Simulation summary

Crystal & Symmetry & Method & Result \\
\hline
Li$_{2}$MnCrF$_{6}$ & P1, triclinic & r2SCAN+U shifted to the HSE06 gap & refractive index at long wavelengths 1.46; electronic permittivity 2.14; refractive index at 589 nm 1.47; birefringence at long wavelengths 0.006; birefringence at 589 nm 0.007; Abbe number 77 \\
Hf2N2S & P-3m1 & r2SCAN shifted to the HSE06 gap & refractive index at long wavelengths 2.73; electronic permittivity 7.45; refractive index at 589 nm 2.86; birefringence at long wavelengths 0.011; birefringence at 589 nm 0.010; onset of direct absorption at 1 per μm 3.40 eV \\